First-principles data

compound & symmetry & method & maximum e_31,f [C/m²] & max. energy harvesting FoM [GPa] \\
\hline
KSbB₂O₆ & Cc & r2SCAN & 0.39 & 2.4 \\